According to r²SCAN, CoNiBeSi (R-3m) has a conventional cell volume (hexagonal axes) of 232.3 Å³ and a number of atoms in the cell of 24.
At the GGA-PBEsol level, CsBiH (P-1) shows a unit-cell volume (6 atoms) of 206.9 Å³.
According to GGA-PBEsol, BaSrAu4Ag2Zn4 (C2/m) has a unit cell volume (24 atoms) of 496.5 Å³.
At the r2SCAN+U level, Li2CoSiO4 (Cm) shows a unit cell volume of 326.7 Å³ and a number of formula units Z of 4.